SnSb3Se6 in P21/m
functional: r2SCAN+rVV10
number of electrons in occupied 4p states per Se atom: 4.4
Se 4p-band center vs. E_F (occupied states): -2.72 eV

Sc2Pd9Sn in P4/mmm
functional: DFT (r2SCAN)
number of electrons in occupied 3d states per Sc atom: 1.7
Sc 3d-band center vs. E_F (occupied states): -2.54 eV
number of electrons in occupied 4d states per Pd atom: 9.3
Pd 4d-band center vs. E_F (occupied states): -2.71 eV
number of electrons in occupied 5s states per Sn atom: 1.4
Sn 5s-band center vs. E_F (occupied states): -7.50 eV

Hf2TiN3 in I4/mmm
functional: DFT (r2SCAN)
number of electrons in occupied 5d states per Hf atom: 2.3
Hf 5d-band center vs. E_F (occupied states): -5.04 eV
number of electrons in occupied 3d states per Ti atom: 2.6
Ti 3d-band center vs. E_F (occupied states): -3.21 eV
number of electrons in occupied 2p states per N atom: 4.2
N 2p-band center vs. E_F (occupied states): -5.70 eV

Li(XeF2)3(AsF6) in P21
functional: r2SCAN+rVV10
number of electrons in occupied 2p states per F atom: 5.5
normalized first moment of the occupied F 2p projected density of states about the VBM: -2.32 eV

C16H14O4S2 in P-1
functional: r2SCAN+rVV10
number of electrons in occupied 3p states per S atom: 3.8
normalized first moment of the occupied S 3p projected density of states about the VBM: -3.09 eV

Cs2Zn5(HPO4)6·4H2O in P-1
functional: r2SCAN+rVV10
number of electrons in occupied 3p states per P atom: 1.1
normalized first moment of the occupied P 3p projected density of states about the VBM: -5.08 eV
number of electrons in occupied 2p states per O atom: 5.1
normalized first moment of the occupied O 2p projected density of states about the VBM: -3.01 eV

BaNdAgS3 in Cmcm
functional: r2SCAN+rVV10
number of electrons in occupied 4d states per Ag atom: 9.8
normalized first moment of the occupied Ag 4d projected density of states about the VBM: -3.74 eV
number of electrons in occupied 5p states per Ba atom: 6.0
normalized first moment of the occupied Ba 5p projected density of states about the VBM: -12.39 eV
number of electrons in occupied 5d states per Nd atom: 1.9
number of electrons in occupied 3p states per S atom: 5.0

RbCoCl3 in P63/mmc
functional: r2SCAN+U+rVV10
number of electrons in occupied 4p states per Rb atom: 6.0
normalized first moment of the occupied Rb 4p projected density of states about the VBM: -9.07 eV
number of electrons in occupied 3d states per Co atom: 7.2
normalized first moment of the occupied Co 3d projected density of states about the VBM: -3.01 eV
number of electrons in occupied 3p states per Cl atom: 5.6
normalized first moment of the occupied Cl 3p projected density of states about the VBM: -1.95 eV